DFT results

barium lanthanum rhenium oxide (BaLa<sub>2</sub>Re<sub>4</sub>O<sub>12</sub>) in Pm, no. 6 by HSE06 hybrid DFT => largest atomic moment 1.25 μB, magnetisation 0.00 T, lead of parallel spins over the best other order -414 meV per magnetic atom
nickel rhodium oxide (Ni<sub>2</sub>Rh<sub>3</sub>O<sub>8</sub>) in R-3m, no. 166 by r2SCAN+U => largest atomic moment 1.71 μB, size of the spin polarisation at Fermi level 96 %, lead of parallel spins over the best other order -30 meV per magnetic atom
Zr-Co-Zn compound Zr<sub>3</sub>CoZn in Pnn2, no. 34 by r2SCAN meta-GGA => largest atomic moment 1.17 μB, magnetisation 0.00 T, size of the spin polarisation at Fermi level 0.00 %, lead of parallel spins over the best other order -35 meV per magnetic atom
monoclinic NaSc3Ti5V6N15 in C2 by r2SCAN meta-GGA => largest atomic moment 1.47 μB, magnetisation 0.00 T, size of the spin polarisation at Fermi level 0.00 %
yttrium nitride (Y<sub>2</sub>N) in R-3m, no. 166 by r2SCAN+rVV10 => largest atomic moment 0.12 μB, magnetisation 0.00 T, size of the spin polarisation at Fermi level 0.00 %, lead of parallel spins over the best other order -13 meV per magnetic atom
yttrium cobalt manganese oxide (YCoMnO<sub>5</sub>) in Pbam, no. 55 by r2SCAN+U => largest atomic moment 2.56 μB, magnetisation 0.00 T, lead of parallel spins over the best other order -22 meV per magnetic atom
PbFe<sub>5</sub>(HSO<sub>4</sub>)<sub>7</sub>(SO<sub>4</sub>)<sub>5</sub> in P1, no. 1 by r2SCAN+U+rVV10 => largest atomic moment 4.06 μB, magnetisation 0.07 T
Mn<sub>3</sub>GeTe in P4/nmm, no. 129 by r2SCAN+rVV10 => largest atomic moment 4.02 μB, magnetisation 0.00 T, lead of parallel spins over the best other order -312 meV per magnetic atom